double perovskite Gd2MgTiO6 by DFT (r2SCAN) -> E_hull 0.0 meV atom⁻¹, E_coh 6.68 eV atom⁻¹, mass density 6.95 g/cc